Calculated properties

[DFT-r2SCAN] ErTb3Li4S8 in #166: electron mass (in the ab plane) = 0.49 m_e, electron mass (along c) = 0.61 m_e